Calculated properties

DFT (PBEsol) predicts that WP (I4_1md, No. 109) has a D_calc of 12.47 g/cm^3, an average distance from each atom to its closest neighbor of 2.448 angstrom, a lattice parameter a of 3.211 angstrom, a c lattice constant of 11.10 angstrom and a ⟨dNN⟩ (W site, 6-fold coordination) of 2.451 angstrom. In experiments on WP (MnP-type, Pnma), the density is 12.3 g/cm³. r2SCAN+rVV10 predicts that BiSI (Pmmn, No. 59) has a D_calc of 5.77 g/cm^3, a formation energy ΔEcp relative to the most competing phases of 48 meV per atom and a cohesive energy (E_coh) of 2.81 eV atom⁻¹. Measurements on BiSI (Pnma) find a density of 6.87 g/cm³ (298 K, X-ray).